- La6PtGa2 (space group P-62m): r2SCAN average interband ε₂ between 800 and 2500 nm 55
- GdTlK2I6 (space group C2): r2SCAN+rVV10 Gd spin moment magnitude (with SOC) 6.98 Bohr magnetons, total spin magnetic moment with spin-orbit coupling 6.98 μB per formula unit
- Al4NiCoRu2 (space group I4/mmm), (100)-oriented surface, d_slab = 8.3 Å: HSE06 calculated band gap Eg 0.00 eV
- Sr3TeS2 (space group P-3m1), for T = 600 K: r2SCAN+rVV10 50% quantile of the κL-weighted phonon frequency distribution 54 cm⁻¹, 90% quantile of the κL-weighted phonon frequency distribution 116 cm⁻¹
- Bi2IrSe4Cl (space group C2/m): r2SCAN+rVV10 electric field gradient (EFG) Vzz at bismuth nuclei -37.8 ×10²¹ V/m², asymmetry parameter η of the Bi EFG tensor 0.81, unsigned quadrupole coupling constant (QCC) of Bi 385 MHz, highest Bi NQR frequency 60.7 MHz, electric field gradient (EFG) Vzz at chlorine nuclei -7.50 ×10²¹ V/m², asymmetry parameter η of the Cl EFG tensor 0.65
- PdO2F2 (space group P-1), +0.8% biaxial strain parallel to (100): r2SCAN+D3(BJ) conduction-band effective mass 2.08 m0
- Gd3FeIn (space group Pm-3m): PBEsol density of states within about 0.2 eV of the Fermi energy 0.857 states/eV per atom, spin polarisation of the electronic states near the Fermi level 5.09 %, largest local magnetic moment (spin contribution) 6.801 Bohr magnetons
- AuLaBaTe3 (space group Pnma): r2SCAN+rVV10 E above hull 0.0 meV per atom, E_coh per atom 4.49 eV atom⁻¹, density 7.05 g/cm3, ΔEf with SOC -1.519 eV atom⁻¹
- ZnCu2O4 (space group I41/amd), for T = 600 K: r2SCAN median phonon group velocity (heat-carrying modes, minimum-κ direction) 1.8 km s⁻¹, median lifetime of the phonons responsible for heat conduction along the hardest heat-flow direction 25 ps
- amorphous Te31Ge29Ga26Si14: r2SCAN with HSE06's shift (remark: a learned potential made the glass) refractive index at 1550 nm 4.236
- TiZrSbP (space group P63mc): PBEsol + SOC maximum phonon energy 50 meV
- PtBaRa (space group R3m): r2SCAN+rVV10 interlayer slip barrier per unit area 0.80 meV/Å², energy barrier for interlayer sliding at the more resistant gap if two exist 0.80 meV/Å²
- Ni12Sc (space group I4/mmm): r2SCAN calculated band gap Eg 0.00 eV
- Al, (100)-oriented surface, top layer Al, then Al: r2SCAN surface energy γ 1.09 J/m²; vs lab value: Al (fcc, Fm-3m): mean surface energy 1.169 J/m² (polycrystal, ultrasonic measurement)
- PuNpN3 (space group C2/m): HSE06 calculated band gap Eg 0.14 eV
- ZnSr3ON2 (space group P4/mmm): r2SCAN mean on-site force constant Φii of Sr 109 N/m, mean on-site force constant Φii of Zn 229 N/m, mean on-site force constant Φii of O 83 N/m, mean on-site force constant Φii of N 157 N/m
- amorphous In0.2Te0.8: r2SCAN+rVV10 (remark: a learned potential made the glass; this method failed its lab check; its conductivities tend to be low) AF thermal conductivity at 300 K 0.129 W/mK, thermal diffusivity a (T = 300 K) 0.115 mm²/s
- NiSc7Cl12 (space group R-3), Zr-for-Sc substitution (Zr(Sc)) (next to 6 Cl), 1 out of 14: r2SCAN unit-cell parameter a 13.28 Å, c-axis length 9.035 Å, doped-site bond distance d_avg, averaged over the 6 nearest neighbours 2.631 Å, ΔV/V (per-atom volumes) -0.271 %
- MoZr4C4N (space group P63/mmc), (10-12)-oriented surface: r2SCAN vacuum work function 3.65 eV
- Pd2Na4O (space group Pmma), (011)-oriented surface: r2SCAN vacuum work function 2.48 eV
- IrFe5 (space group Cmmm): r2SCAN Fe 3d PDOS at EF (states/eV/Fe atom) 0.44, Ir 5d PDOS at EF (states/eV/Ir atom) 0.32
- GaLiGe (space group P63mc): r2SCAN absorptive part of the interband relative permittivity at 0.5 eV 1.9, absorptive part of the interband relative permittivity at 0.75 eV 3.3, absorptive part of the interband relative permittivity at 1 eV 4.4, absorptive part of the interband relative permittivity at 1.25 eV 5.4, absorptive part of the interband relative permittivity at 1.5 eV 6.5, absorptive part of the interband relative permittivity at 2 eV 14
- Cu2Ba2O5 (space group Pna21), (100)-oriented surface, top layer O (out of BaO), then Cu, Ba (out of BaO) and O, from the bulk band edges: r2SCAN VBM depth below vacuum 5.02 eV
- MgFe2Ni3Sb3 (space group Imm2): r2SCAN cell volume per atom 17.1 Å³/atom